r2SCAN gives HfZr₃C₂ (R-3m, no. 166) a conventional cell volume (hexagonal axes) of 619.2 Å³, a number of atoms in the cell of 36 and a volume per atom of 17.20 Å³.
SevenNet-l3i5 (machine-learned potential) predicts that Cd₃Be₂Te₅ (R3m, no. 160) has a conventional cell volume (hexagonal axes, 30 atoms) of 928.7 Å³ and a volume per atom of 30.96 Å³.
PBEsol predicts that RbCuO (Cmcm, no. 63) has a conventional cell volume of 277.1 Å³ and a number of formula units Z of 4.
r2SCAN predicts that Hf₂IrAg (P4/mmm, no. 123) (remark: doubtful) has a conventional cell volume (4 atoms) of 73.07 Å³.
PET-OMat-S+D3(BJ) (machine-learned potential) predicts that La₂SnBr₂ (R-3m, no. 166) has a conventional cell volume (hexagonal axes, Z = 3) of 523.9 Å³.
r2SCAN+rVV10 predicts that Pr6MoO12 (R-3) has a conventional cell volume (hexagonal axes) of 878.9 Å³ and a number of atoms in the cell of 57.
r2SCAN predicts that CdZn₃S₄ (Amm2, no. 38) has a conventional cell volume of 335.2 Å³ and a number of atoms in the cell of 16.
r2SCAN predicts that ZnGa₂TiO₆ (R-3m, no. 166) has a conventional cell volume (hexagonal axes) of 355.8 Å³ and a number of atoms in the cell of 30.
vdW-DF-cx predicts that CaCuIn₂ (Cmcm, no. 63) has a conventional cell volume of 350.8 Å³ and a number of formula units Z of 4.
r2SCAN+rVV10 predicts that Rb₂TlBiBr₆ (P2₁/c, no. 14) has a conventional cell volume of 745.4 Å³, a number of formula units Z of 2 and a volume per atom of 37.27 Å³.
r2SCAN+rVV10 predicts that Rb₃CaSn₂Br₉ (P-3m1, no. 164) has a conventional cell volume of 565.5 Å³, a number of formula units Z of 1 and a volume per atom of 37.70 Å³.
PET-OMat-S (machine-learned potential) predicts that CuPt-ordered Ga₂PAs has a conventional cell volume (hexagonal axes, 12 atoms) of 267.6 Å³.
r2SCAN+D3(BJ) gives C₅H₆N₂O₄ (P-1, no. 2) a conventional cell volume (34 atoms) of 312.9 Å³.
r2SCAN gives MnFe₃Al (P2₁/c, no. 14) a conventional cell volume of 251.8 Å³ and a number of formula units Z of 4.
HSE06 predicts that BiNbO₄ (P2/c, no. 13) has a conventional cell volume of 157.7 Å³, a number of atoms in the cell of 12 and a volume per atom of 13.14 Å³.
r2SCAN+D3 gives Cs₂Cd₃Te₄ (Ibam, no. 72) a conventional cell volume (36 atoms) of 1374 Å³ and a volume per atom of 38.17 Å³.